When YIn<sub>5</sub>N<sub>6</sub> (P2/m, no. 10) is calculated with PBEsol, the conventional cell volume is 153.6 Å³, the number of formula units Z is 1 and the volume per atom is 12.80 Å³.
When AgIO<sub>3</sub> (P6<sub>3</sub>, no. 173) is calculated with MACE-MPA-0 (machine-learned potential), the conventional cell volume is 181.6 Å³ and the number of formula units Z is 2.
We ran PET-MAD-S 1.6 (machine-learned potential) on Hg4SSeTe2 (Pmm2) and found that its conventional cell volume (8 atoms) is 204.5 Å³.
When Sc<sub>6</sub>CuAuIn<sub>4</sub> (I4/mmm, no. 139) is calculated with HSE06, the conventional cell volume is 507.9 Å³, the number of atoms in the cell is 24 and the volume per atom is 21.16 Å³.
When SrCu<sub>4</sub>Sn<sub>2</sub> (I4/mcm, no. 140) is calculated with PBE, the conventional cell volume is 534.2 Å³ and the number of atoms in the cell is 28.
When LuAl2GaN4 (Pmm2) is calculated with r²SCAN, the conventional cell volume (Z = 1) is 96.37 Å³.
When AlIn2As3 (P6322) is calculated with AM05, the conventional cell volume (Z = 2) is 261.7 Å³ and the volume per atom is 21.81 Å³.
We ran PET-OMat-S (machine-learned potential) on Cr<sub>3</sub>Fe<sub>2</sub> (C2/m, no. 12) and found that its conventional cell volume is 114.0 Å³, its number of atoms in the cell is 10 and its volume per atom is 11.40 Å³.
When LaMg<sub>2</sub>Ni (Cmcm, no. 63) is calculated with r²SCAN, the conventional cell volume is 357.0 Å³ and the number of atoms in the cell is 16.
We ran PET-OMat-S (machine-learned potential) on InAlN2 (P3m1) and found that its conventional cell volume (4 atoms) is 53.00 Å³ and its volume per atom is 13.25 Å³.
We ran r²SCAN on WReB (Ima2, no. 46) and found that its conventional cell volume is 142.3 Å³, its number of formula units Z is 4 and its volume per atom is 11.86 Å³.
We ran PBE+D3(BJ) on In<sub>3</sub>GaAs<sub>2</sub>P<sub>2</sub> (Amm2, no. 38) and found that its conventional cell volume is 409.4 Å³ and its number of formula units Z is 2.
When CsK<sub>2</sub>Cl<sub>3</sub> (Immm, no. 71) is calculated with PBEsol, the conventional cell volume (Z = 2) is 410.1 Å³.
We ran HSE06 on RbKPb<sub>2</sub>Sb<sub>2</sub> (P3m1, no. 156) and found that its conventional cell volume is 238.7 Å³ and its number of formula units Z is 1.
When Si7Ge (P-43m) is calculated with LDA, the conventional cell volume is 158.5 Å³ and the number of formula units Z is 1.
We ran PBE on Pr3Fe6Zn2 (Im-3m) and found that its conventional cell volume (Z = 4) is 768.7 Å³ and its volume per atom is 17.47 Å³.